Calculated properties

r2SCAN+rVV10 run on melt-quenched amorphous Ga₂O₃-SnO₂-ZnO-ZrO₂ (25 mol% ZnO, 20.2 mol% ZrO₂ and 19 mol% Ga₂O₃, balance SnO₂) (remark: a learned potential made the glass) finished: Cahill-Pohl minimum thermal conductivity at 300 K = 1.0 W/(m K), Cahill-Pohl minimum thermal conductivity at high temperature = 1.1 W/(m K), longitudinal speed of sound = 5.45 km/s, transverse speed of sound = 2.80 km/s
r2SCAN+rVV10 run on melt-quenched amorphous ZnO-Ga₂O₃-SnO₂-In₂O₃ (16.1 mol% SnO₂, 8.6 mol% Ga₂O₃ and 6.3 mol% In₂O₃, balance ZnO) (remark: a learned potential made the glass) finished: Cahill-Pohl minimum thermal conductivity at 300 K = 1.0 W/(m K), Cahill-Pohl minimum thermal conductivity at high temperature = 1.1 W/(m K), longitudinal speed of sound = 5.38 km/s, transverse speed of sound = 2.71 km/s
r2SCAN+rVV10 run on melt-quenched amorphous Hf₀.₅₂Sr₀.₃₉Y₀.₀₉O₁.₄₁N₀.₁₁ (remark: a learned potential made the glass) finished: Cahill-Pohl minimum thermal conductivity at 300 K = 0.77 W/(m K), Cahill-Pohl minimum thermal conductivity at high temperature = 0.84 W/(m K), longitudinal speed of sound = 4.48 km/s, transverse speed of sound = 2.33 km/s
r2SCAN+rVV10 run on melt-quenched amorphous Se₅₄Sb₂₅Te₂₁ (remark: a learned potential made the glass; its conductivities tend to be high) finished: Cahill-Pohl minimum thermal conductivity at 300 K = 0.25 W/(m K), Cahill-Pohl minimum thermal conductivity at high temperature = 0.26 W/(m K), longitudinal speed of sound = 2.22 km/s, transverse speed of sound = 1.19 km/s
r2SCAN+rVV10 run on melt-quenched amorphous Se₄₁Ge₃₂Sb₂₇ (remark: a learned potential made the glass; its conductivities tend to be high) finished: Cahill-Pohl minimum thermal conductivity at 300 K = 0.33 W/(m K), Cahill-Pohl minimum thermal conductivity at high temperature = 0.34 W/(m K), longitudinal speed of sound = 2.69 km/s, transverse speed of sound = 1.50 km/s
r2SCAN+rVV10 run on melt-quenched amorphous Se₇₀Ge₂₁P₉ (remark: a learned potential made the glass; its conductivities tend to be high) finished: Cahill-Pohl minimum thermal conductivity at 300 K = 0.25 W/(m K), Cahill-Pohl minimum thermal conductivity at high temperature = 0.25 W/(m K), longitudinal speed of sound = 2.12 km/s, transverse speed of sound = 1.16 km/s
r2SCAN+rVV10 run on melt-quenched amorphous Al₂O₃/SiO₂-doped TeO₂ (11.7 mol% Al₂O₃ and 11.2 mol% SiO₂) (remark: a learned potential made the glass) finished: Cahill-Pohl minimum thermal conductivity at 300 K = 0.69 W/(m K), Cahill-Pohl minimum thermal conductivity at high temperature = 0.74 W/(m K), longitudinal speed of sound = 3.72 km/s, transverse speed of sound = 2.17 km/s
r2SCAN+rVV10 run on melt-quenched amorphous P₂O₅/Y₂O₃-doped SiO₂ (18.5 mol% P₂O₅ and 4.9 mol% Y₂O₃) (remark: a learned potential made the glass) finished: Cahill-Pohl minimum thermal conductivity at 300 K = 0.96 W/(m K), Cahill-Pohl minimum thermal conductivity at high temperature = 1.1 W/(m K), longitudinal speed of sound = 5.17 km/s, transverse speed of sound = 3.09 km/s
r2SCAN+rVV10 run on melt-quenched amorphous ZnO-Ga₂O₃-WO₃-In₂O₃ (22.2 mol% WO₃, 21.6 mol% Ga₂O₃ and 9.2 mol% In₂O₃, balance ZnO) (remark: a learned potential made the glass) finished: Cahill-Pohl minimum thermal conductivity at 300 K = 0.81 W/(m K), Cahill-Pohl minimum thermal conductivity at high temperature = 0.88 W/(m K), longitudinal speed of sound = 4.29 km/s, transverse speed of sound = 2.25 km/s
r2SCAN+rVV10 run on melt-quenched amorphous In₂O₃-Al₂O₃-SiO₂-SnO₂ (17.9 mol% Al₂O₃, 10.7 mol% SiO₂ and 10.7 mol% SnO₂, balance In₂O₃) (remark: a learned potential made the glass) finished: Cahill-Pohl minimum thermal conductivity at 300 K = 0.95 W/(m K), Cahill-Pohl minimum thermal conductivity at high temperature = 1.1 W/(m K), longitudinal speed of sound = 5.23 km/s, transverse speed of sound = 2.62 km/s
r2SCAN+rVV10 run on melt-quenched amorphous As₃₈Se₃₃Si₂₉ (remark: a learned potential made the glass; its conductivities tend to be high) finished: Cahill-Pohl minimum thermal conductivity at 300 K = 0.37 W/(m K), Cahill-Pohl minimum thermal conductivity at high temperature = 0.38 W/(m K), longitudinal speed of sound = 2.91 km/s, transverse speed of sound = 1.64 km/s
r2SCAN+rVV10 run on melt-quenched amorphous HfO₂-TiO₂-ZrO₂ (26 mol% TiO₂ and 22 mol% ZrO₂, balance HfO₂) (remark: a learned potential made the glass) finished: Cahill-Pohl minimum thermal conductivity at 300 K = 0.99 W/(m K), Cahill-Pohl minimum thermal conductivity at high temperature = 1.1 W/(m K), longitudinal speed of sound = 5.21 km/s, transverse speed of sound = 2.69 km/s
r2SCAN+rVV10 run on melt-quenched amorphous Ge₂₉Ga₂₈Te₂₆Se₁₇ (remark: a learned potential made the glass; its conductivities tend to be high) finished: Cahill-Pohl minimum thermal conductivity at 300 K = 0.40 W/(m K), Cahill-Pohl minimum thermal conductivity at high temperature = 0.41 W/(m K), longitudinal speed of sound = 3.15 km/s, transverse speed of sound = 1.82 km/s
r2SCAN+rVV10 run on melt-quenched amorphous Hf₀.₅La₀.₃₉Si₀.₁₁O₁.₄₇N₀.₂₂ (remark: a learned potential made the glass) finished: Cahill-Pohl minimum thermal conductivity at 300 K = 0.81 W/(m K), Cahill-Pohl minimum thermal conductivity at high temperature = 0.88 W/(m K), longitudinal speed of sound = 4.59 km/s, transverse speed of sound = 2.35 km/s
r2SCAN+rVV10 run on melt-quenched amorphous Ta₂O₅-BaO-La₂O₃-GeO₂ (29 mol% BaO, 18.3 mol% GeO₂ and 13 mol% La₂O₃, balance Ta₂O₅) (remark: a learned potential made the glass) finished: Cahill-Pohl minimum thermal conductivity at 300 K = 0.68 W/(m K), Cahill-Pohl minimum thermal conductivity at high temperature = 0.72 W/(m K), longitudinal speed of sound = 3.83 km/s, transverse speed of sound = 2.03 km/s
r2SCAN+rVV10 run on melt-quenched amorphous Si₀.₉₃Zr₀.₀₇O₂ (remark: a learned potential made the glass) finished: Cahill-Pohl minimum thermal conductivity at 300 K = 1.0 W/(m K), Cahill-Pohl minimum thermal conductivity at high temperature = 1.1 W/(m K), longitudinal speed of sound = 5.61 km/s, transverse speed of sound = 3.35 km/s